Simulation summary

| Formula | Space group | Theory | Result |
|---|---|---|---|
| antiperovskite Ti$_{3}$TlC | - | DFT (r2SCAN) | unit cell volume 76.35 Å³; number of formula units Z 1 |
| In$_{5}$GaAl$_{2}$As$_{8}$ | Amm2 | r²SCAN+rVV10 | unit cell volume (32 atoms) 829.5 Å³; volume per atom 25.92 Å³ |
| Nb$_{5}$WMo$_{4}$ | P4/mmm | PET-OMat-S (machine-learned potential) | unit cell volume 169.7 Å³; number of atoms in the cell 10; volume per atom 16.97 Å³ |
| La2AgIn3 | P3m1 | hybrid DFT (HSE06) | unit cell volume (Z = 1) 167.0 Å³; volume per atom 27.84 Å³ |
| LiI | P3m1 | hybrid DFT (HSE06) | unit cell volume 260.6 Å³; number of formula units Z 4 |
| K$_{2}$AgVS$_{4}$ | Fddd | r²SCAN+D4 | unit cell volume 1642 Å³; number of atoms in the cell 64 |
| VNbC | I-4m2 | DFT (r2SCAN) | unit cell volume (12 atoms) 154.9 Å³ |
| Mg$_{2}$OsSi | P6$_{3}$/mmc | DFT (r2SCAN) | unit cell volume (8 atoms) 134.2 Å³ |
| Ag4HfTe4 | I-42m | r²SCAN+rVV10 | unit cell volume (18 atoms) 533.5 Å³; volume per atom 29.64 Å³ |
| BaCa$_{3}$Mg$_{4}$Bi$_{4}$H$_{4}$ | I4mm | DFT-PBEsol | unit cell volume 715.3 Å³; number of atoms in the cell 32 |
| CsEu(NH$_{2}$)$_{3}$ | C2/c | DFT (r2SCAN) | unit cell volume 607.2 Å³; number of atoms in the cell 44 |
| MgSi | Pnma | DFT (r2SCAN) | unit cell volume (Z = 4) 151.0 Å³ |
| SnGe$_{5}$Se$_{5}$Te | P3m1 | LDA+SOC | unit cell volume (12 atoms) 274.4 Å³; volume per atom 22.87 Å³ |
| MoSTe | P3m1 | rVV10 | unit cell volume (12 atoms) 266.8 Å³ |
| Sc$_{4}$Pt$_{2}$PdNi | R-3m | PET-OMat-S (machine-learned potential) | unit cell volume (hexagonal axes) 421.1 Å³; number of atoms in the cell 24; volume per atom 17.55 Å³ |
| ZrSnSe$_{4}$ | P2/m | r²SCAN+D3(BJ) | unit cell volume 156.5 Å³; number of atoms in the cell 6 |